First-principles data

compound, space group, functional, result
wurtzite AlAs, -, PBEsol, volume of the conventional unit cell (Z = 2) 91.58 Å³
GaP, -, MS2, volume of the conventional unit cell (8 atoms) 165.7 Å³; volume per atom 20.71 Å³
YPd₂Be₂, I4/mmm, r2SCAN, volume of the conventional unit cell (Z = 2) 151.7 Å³; volume per atom 15.17 Å³
Hg₂ZnSe₃, Cc, r²SCAN+rVV10, volume of the conventional unit cell (Z = 4) 637.2 Å³